Calculated properties

Crystal & Symmetry & System & Functional & Result \\
\hline
Ba$_{2}$TaNb$_{4}$O$_{9}$ & P4/mmm & - & DFT-r2SCAN & Ba 5p electron count per atom (filled states) 5.9; normalized first moment of the occupied Ba 5p projected density of states about E$_{F}$ -14.03 eV; Ta 5d electron count per atom (filled states) 2.6; normalized first moment of the occupied Ta 5d projected density of states about E$_{F}$ -6.31 eV; Nb 4d electron count per atom (filled states) 3.5; normalized first moment of the occupied Nb 4d projected density of states about E$_{F}$ -3.65 eV \\
WAu$_{3}$ & Pmmn & +1.5% [010] uniaxial strain & AM05 & density of electronic states g(E) within roughly 0.2 eV on either side of the Fermi level 1.075 states/eV per atom; E$_{strain}$ 1.495 meV per atom; uniaxial stress (+ tensile, − compressive) 1.941 GPa \\
Y$_{3}$Mg$_{2}$Ru & Cmmm & - & DFT-r2SCAN & second-order elastic constant C$_{44}$ 43.3 GPa; second-order elastic constant C$_{55}$ 39.6 GPa; second-order elastic constant C$_{66}$ 30.3 GPa \\
MnMg3Se4 & P-42m & - & DFT-r2SCAN & average volume per atom 26 A^3/atom \\